crystal  symmetry  case  functional  result
Cu3NbTi3  #160  -  GGA-PBEsol  near-Fermi-level density of states (DOS, window half-width ≈ 0.2 eV) 1.044 states/eV per atom
NpScLi2O6  #146  -  HSE  calculated electronic band gap 2.9 eV
PdSe2(001) (Pbca)/SrN6(001) (Fddd)  -  -  r2SCAN+rVV10 with HSE06 band edges  valence-band offset (PdSe2 minus SrN6) 2.77 eV
TiCu3Te2S2  #35  -  r²SCAN  reflectance trough wavelength 690 nm; reflectance at the dip minimum 19 %
Na2As  P-62m  -  r²SCAN  minimum plasma energy over polarizations 0.45 eV; ratio of the second-largest to the largest principal plasma energy 0.06; α_sol (flat surface) 57 %; visible light transmittance of a film 10 nm thick 86 %; LSPR quality factor −ε′/ε″ (λ = 555 nm) 0.00; reflectivity at 555 nm 47 %
Rb2NiC2O6  #166  -  r2SCAN+U  m_h (∥ ab) 1.5 m₀
BiCdO2Br  P21/m  -  r2SCAN+rVV10 shifted to the HSE06 gap  refractive index for 589 nm light polarised at an angle of 27° to the a-axis 2.20; b-axis refractive index at 589 nm 2.23; n at 589 nm along the indicatrix axis 16° from the crystallographic c axis 2.29
Mn2Ge3O8  #12  (111) surface plane  r²SCAN  surface energy 1.0 J m⁻²
KMnCrSe3  P21/m  -  r²SCAN  cell volume per atom 25 Å³/atom
IrBiCa2O8  #65  -  r²SCAN  splitting of the top two valence bands 0.35 eV
CuLiCl3  #36  -  r2SCAN+D3(BJ)  E_f -1.2 eV atom⁻¹
C16H11MnMoO9S2  #2  -  r2SCAN+rVV10  hull distance 346 meV per atom; E_coh 5.17 eV atom⁻¹; crystal density 1.98 g/cm^3